First-principles data

Within vdW-DF2, CuNiSb (P4/nmm) is found to have a unit cell volume of 107.2 Å³ and a number of formula units Z of 2.

Fe (iron) (Fm-3m) was studied in GGA-PBEsol (remark: doubtful), where its unit cell volume equals 39.45 Å³ and its number of atoms in the cell equals 4.

Within optB86b-vdW, Ba8O7 (barium oxide) (R-3m) is found to have a unit cell volume (hexagonal axes, Z = 3) of 1039 Å³.

intermetallic FeRh7 (Fm-3m) was studied in r2SCAN meta-GGA, where its unit cell volume equals 435.5 Å³ and its number of atoms in the cell equals 32.

Within GGA-PBEsol, In4GaN5 (indium gallium nitride) (I-4) is found to have a unit cell volume of 291.5 Å³, a number of formula units Z of 2 and a volume per atom of 14.57 Å³.

Within r2SCAN meta-GGA, AlBAsSb (R3m) is found to have a unit cell volume (hexagonal axes) of 255.2 Å³, a number of atoms in the cell of 12 and a volume per atom of 21.27 Å³.

GdAlO3 (gadolinium aluminate) (P3m1) was studied in r²SCAN+rVV10, where its unit cell volume equals 61.37 Å³ and its number of atoms in the cell equals 5.

FeAl6Ge2 (iron aluminum germanide) (P-62m) was studied in HSE06 hybrid DFT, where its unit cell volume equals 142.0 Å³, its number of formula units Z equals 1 and its volume per atom equals 15.77 Å³.